First-principles data

MnZrP in Pnma, (1 0 0) facet, top layer Zr, then Mn | r2SCAN | site-projected magnetic moment of the outermost Mn atoms: 3.62 μ_B